When Pd8Au [C2/m, No. 12] is calculated with GGA-PBEsol, the volume of the unit cell (18 atoms) is 266.2 Å³ and the volume per atom is 14.79 Å³.

We ran GGA-PBEsol on Co2PdNi3 [P3m1, No. 156] and found that its unit cell volume (6 atoms) is 67.38 Å³.

We ran GGA-PBEsol on PtPdNi2 [R-3m, No. 166] and found that its cell volume (hexagonal axes, 12 atoms) is 154.5 Å³.

When wurtzite zinc oxide is calculated with PBEsol+U, the cell volume (4 atoms) is 44.68 Å³.

When Ga3AlAsP3 [Pm, No. 6] is calculated with r2SCAN+SOC, the unit cell volume is 167.4 Å³, the number of formula units Z is 1 and the volume per atom is 20.92 Å³.

When CuMg2GaS4 [I-42m, No. 121] is calculated with r2SCAN+rVV10, the cell volume (16 atoms) is 325.6 Å³ and the volume per atom is 20.35 Å³.

When YMn2IrPd2 [Pmmm, No. 47] is calculated with r²SCAN, the conventional cell volume (12 atoms) is 193.9 Å³.

We ran r2SCAN+SOC on Sc2Ag2Cu2MgIn [P-4m2, No. 115] and found that its cell volume V is 140.7 Å³, its number of atoms in the cell is 8 and its volume per atom is 17.58 Å³.

When dibarium ferrite [P6_3/mmc, No. 194] is calculated with r2SCAN+U, the volume of the conventional unit cell (Z = 4) is 568.1 Å³.

When La3Sn4 [Cmcm, No. 63] is calculated with GGA-PBE, the cell volume V (28 atoms) is 880.6 Å³.

When 2H beta-gallium selenide is calculated with PBE+D4, the unit cell volume (8 atoms) is 193.4 Å³.

We ran r2SCAN+rVV10 on Cs2TcBrCl5 [I4mm] and found that its volume of the unit cell (Z = 2) is 538.6 Å³.

We ran GGA-PBE on cubic PbZrO3 [Pm-3m] and found that its unit cell volume (Z = 1) is 74.17 Å³ and its volume per atom is 14.83 Å³.

When K2IrC2 [P-3m1, No. 164] is calculated with r2SCAN+rVV10, the unit cell volume (Z = 1) is 119.5 Å³.

When BaRu [P6_3/mmc, No. 194] is calculated with GGA-PBEsol, the volume of the unit cell is 113.8 Å³ and the number of atoms in the cell is 4.

When ordered Cs0.5K1.5Te [P-4m2, No. 115] is calculated with r²SCAN, the unit cell volume is 297.7 Å³, the number of atoms in the cell is 6 and the volume per atom is 49.61 Å³.

When WMoCo8Al2 [P3m1, No. 156] is calculated with EAM (force field), the cell volume V is 157.6 Å³, the number of atoms in the cell is 12 and the volume per atom is 13.13 Å³.

We ran GGA-PBEsol on InAuO [Cmme, No. 67] and found that its unit-cell volume (Z = 4) is 236.4 Å³.

When HfZrSn [P4/nmm, No. 129] is calculated with GGA-PBEsol, the unit-cell volume is 132.0 Å³ and the number of formula units Z is 2.

When Sn2CdSeTe2 [C2, No. 5] is calculated with PET-OMat-S (machine-learned potential), the unit cell volume is 359.2 Å³ and the number of formula units Z is 2.

When Mg2Cu3As [R-3m, No. 166] is calculated with HSE, the unit-cell volume (hexagonal axes) is 274.3 Å³, the number of atoms in the cell is 18 and the volume per atom is 15.24 Å³.

We ran LAK on zinc blende aluminum antimonide and found that its conventional cell volume (Z = 4) is 246.1 Å³.

When CdBi2PbO6 [R3, No. 146] is calculated with GGA-PBEsol, the volume of the unit cell (hexagonal axes, Z = 3) is 453.1 Å³ and the volume per atom is 15.10 Å³.

When Cs2BaOsO6 [Fm-3m, No. 225] is calculated with r²SCAN, the unit cell volume (40 atoms) is 731.2 Å³.

When PtRh2Cd [Cmmm, No. 65] is calculated with GGA-PBEsol, the volume of the unit cell (8 atoms) is 119.7 Å³ and the volume per atom is 14.96 Å³.

We ran GGA-PBEsol on MoPd15Be16 [Fm-3m, No. 225] and found that its cell volume V (Z = 4) is 1407 Å³ and its volume per atom is 10.99 Å³.

When LiScS2 [R-3m] is calculated with WC, the conventional cell volume (hexagonal axes, Z = 3) is 208.1 Å³.

When C6H9GaF3NO [P2_1/c, No. 14] is calculated with rVV10, the volume of the conventional unit cell (Z = 4) is 813.1 Å³.

We ran r²SCAN on Cd3GaCr8AsS15 [Pm, No. 6] and found that its volume of the conventional unit cell is 538.7 Å³ and its number of formula units Z is 1.

When Al3NP2 [P3m1, No. 156] is calculated with PET-MAD-S 1.6 (machine-learned potential), the unit cell volume is 101.3 Å³, the number of atoms in the cell is 6 and the volume per atom is 16.89 Å³.

When CaZrN2 [R-3m, No. 166] is calculated with r²SCAN, the cell volume (hexagonal axes, Z = 3) is 159.3 Å³.

We ran optB86b-vdW on InBrF2 [C2/m, No. 12] and found that its unit cell volume is 336.2 Å³, its number of formula units Z is 4 and its volume per atom is 21.01 Å³.